First-principles data

Task: estimate the r2SCAN+rVV10 result for Rb4La3UTe8 (space group R-3m).
Answer: magnetization M 0.19 Bohr magnetons per atom

Q: What does GGA-PBEsol give for Ta4W18AsP (space group P4mm)?
A: The magnetization M is 0.00 Bohr magnetons per atom.

Task: estimate the r²SCAN result for intermetallic Ca2Co7 (space group R-3m).
Answer: magnetization M 1.28 Bohr magnetons per atom

Q: What does vdW-DF2 give for HfFeHg4 (space group F-43m)?
A: The magnetization M is 0.33 Bohr magnetons per atom.

Task: estimate the HSE result for KTlGaAlSe4 (space group I222).
Answer: magnetization M 0.00 Bohr magnetons per atom

Q: What does GGA-PBEsol give for the (11-20) surface plane of BaIrGeO6 (space group P312) (film thickness 10.2 Å) (remark: not the ground state; doubtful: the cell isn't fully relaxed)?
A: The magnetization M is 0.11 Bohr magnetons per atom.

Q: What does r2SCAN+U give for CaLaAgFeO6 (space group Pc)?
A: The magnetization M is 0.00 Bohr magnetons per atom.

Q: What does r²SCAN give for intermetallic NiCu6Al8 (space group Pm-3m)?
A: The magnetization M is 0.00 Bohr magnetons per atom.

Task: estimate the r²SCAN result for intermetallic WCo (space group R-3m).
Answer: magnetization M 0.19 Bohr magnetons per atom

Task: estimate the r2SCAN+rVV10 result for AgMgCl4 (space group P21/c).
Answer: magnetization M 0.00 Bohr magnetons per atom

Task: estimate the r2SCAN+rVV10 result for rubidium plutonium chloride (Rb3PuCl7) (space group Cm).
Answer: magnetization M 0.36 Bohr magnetons per atom

Task: estimate the r²SCAN result for FeCoAl (space group P3m1).
Answer: magnetization M 1.10 Bohr magnetons per atom

Q: What does r2SCAN+U+rVV10 give for rubidium cobalt manganese chloride (RbCoMnCl6) (space group P1)?
A: The magnetization M is 0.00 Bohr magnetons per atom.

Q: What does r2SCAN+rVV10 give for K2NpGeS4 (space group P2/m)?
A: The magnetization M is 0.00 Bohr magnetons per atom.

Task: estimate the r2SCAN0 result for strontium hafnium titanium oxide (Sr24Hf5TiO36) (space group P-3).
Answer: magnetization M 0.00 Bohr magnetons per atom

Q: What does HSEsol give for intermetallic Y5Sn3 (space group P63/mcm)?
A: The magnetization M is 0.00 Bohr magnetons per atom.